Calculated properties

Q: What does a learned potential give for a-Si-Al-O-N (cation ratio Si:Al = 95:5, N/(N+O) = 0.23)?
A: The volumetric mass density is 2.475 g cm⁻³, the number density is 74.346 atoms/nm³ and the mean cation coordination number is 3.995.